Computed values

Within Boltzmann equation in the hybrid HSE06, SrFeTeO<sub>6</sub> (C2, No. 5) (temperature: 300) is found to have an average phonon linewidth-to-frequency ratio at 300 K from the Boltzmann transport equation with HSE06 of 1.49 % and a relative coherence contribution to the lattice thermal conductivity at 300 K (BTE, HSE06) of 3.09 %.